Simulation summary

crystal	space group	theory	result
PbSe	P63/mmc	r2SCAN	unit cell volume (4 atoms) 143.2 Å³; volume per atom 35.81 Å³
GaSb$_{3}$As$_{4}$	R3m	PBEsol	unit cell volume (hexagonal axes) 730.6 Å³; number of atoms in the cell 24; volume per atom 30.44 Å³
Mn	Fm$\bar{3}$m	PBEsol	cell volume (4 atoms) 41.79 Å³
Ba$_{2}$PtGa	R3m	HSE06	volume of the unit cell (hexagonal axes, Z = 3) 469.0 Å³; volume per atom 39.08 Å³